Computed values

CuAlGaO4 in Imma, #74 by DFT (PBEsol) (remark: another spin order may be lower) -> total moment μ_tot 1.00 μB per formula unit
LuB3O6 in Cc, #9 by r2SCAN meta-GGA -> magnetic moment 0.00 μB per formula unit
La3TiO6 in P21/m, #11 by r2SCAN+U -> net magnetic moment 0.00 μB/formula unit
TiNb2C3 in C2/c by r2SCAN meta-GGA -> magnetic moment 0.00 μB/formula unit
LuScMn2Ru2Si4 in C222 by vdW-DF2 (remark: another spin order may be lower) -> magnetic moment per formula unit 5.41 μB
Ga2TeSe in P-6m2, #187 by r2SCAN+rVV10 -> total magnetic moment per formula unit 0.00 μB
Ca2Ni3Pt in R-3m, #166 by r2SCAN meta-GGA -> magnetic moment 0.76 μB/formula unit
Be15Zr6Fe8 in Fm-3m, #225 by DFT (PBE) (remark: another spin order may be lower) -> magnetic moment 13.6 μB per formula unit
CaAlVO5 in C2/c, #15 by r2SCAN+rVV10 -> total spin moment 0.00 μB/formula unit
ZrSn2O6 in P42/mnm by HSE06 hybrid DFT -> total spin moment 0.00 μB per formula unit
Ca5(AsO4)3(O2) in P63/m by r2SCAN meta-GGA -> magnetic moment per formula unit 1.00 μB
Ca2MnAlO6 in P21/c by r2SCAN+U -> net moment m per formula unit 4.0 μ_B
YPd3O6 in Cmmm, #65 by r2SCAN meta-GGA -> total magnetic moment per formula unit 0.00 μB
Bi2O2S (bismuth oxysulfide) in I4/mmm, #139 by r2SCAN+rVV10 -> magnetic moment 0.00 μB/formula unit
Bi3Ir8Sb5Se6S2 in P1, #1 by r2SCAN meta-GGA -> net magnetic moment 0.00 μB/formula unit
CoPt3 in Pmmm, #47 by r2SCAN meta-GGA -> total magnetic moment per formula unit 3.07 μB
CaV3O6 in P42/nmc, #137 by r2SCAN+U -> net magnetic moment 5.0 μB per formula unit
Fe2TcI8 in C2/m, #12 by r2SCAN+U+rVV10 -> total magnetic moment 0.00 μB/formula unit
IrV2O5 in Pm, #6 by r2SCAN+U (remark: the magnetic order is undecided) -> net moment m per formula unit 2.09 μ_B
Ac2NiVO6 in R-3, #148 by r2SCAN+U -> total spin moment 3.0 μB/formula unit
UO3 in Pm-3m by r2SCAN meta-GGA -> total magnetic moment 0.00 μB per formula unit
FeNiB in Ima2, #46 by DFT-LDA -> total magnetic moment per formula unit 2.28 μB
LiNbO3-type LiUO3 by r2SCAN+U -> magnetic moment per formula unit 0.00 μB
Y3U2Ru4 in C2/m by r2SCAN meta-GGA -> total spin moment per formula unit 4.02 μB